crystal	space group	case	method	result
YSc3	P6_3/mmc, hexagonal	-	DFT-r2SCAN	450 nm reflectance 58 %; 550 nm reflectance 54 %; 633 nm reflectance 53 %; 650 nm reflectance 52 %
CsAuF6	R-3	-	DFT-PBEsol	E_form -1.58 eV per atom
MnS2	Pnnm	-	DFT-r2SCAN	plasma energy ħω_p 3.05 eV; root-mean-square Fermi velocity 5.12 ×10⁵ m/s; λ × ρ0 28.3 ×10⁻¹⁶ Ω m²; min. plasma freq. 2.41 eV; max. plasma freq. 3.48 eV; resistivity scaling figure of merit ρλ for the best axis 22.2 ×10⁻¹⁶ Ω m²
MoSi2-type FeAl2	-	-	DFT-r2SCAN	bulk modulus B 126 GPa
Ca2Ni4Ge3As	P4mm	-	DFT-r2SCAN	450 nm reflectance 45 %; 550 nm reflectance 37 %; 633 nm reflectance 38 %; 650 nm reflectance 40 %
Y8Ge3Se4S	R-3m	-	DFT-r2SCAN	450 nm reflectance 32 %; 550 nm reflectance 32 %; 633 nm reflectance 34 %; 650 nm reflectance 34 %
Hg4Se3Te	P3m1, trigonal	on the lattice of Cd4Se3Te	DFT-r2SCAN	mean nearest-neighbour (NN) spacing 2.680 Å; mean distance d_avg of the 4 nearest atoms from the Hg site 2.704 Å
CaPd2GeSi	P4/nmm	-	DFT-r2SCAN	unscreened Drude plasma frequency ħω_p 5.40 eV; lowest principal unscreened plasma frequency 3.71 eV; position of the lowest plasmon resonance 13.73 eV; Q_LSP (−ε′/ε″) at 633 nm 1.2; solar absorptance αs (opaque) 29 %; T_vis of a 10 nm film 41 %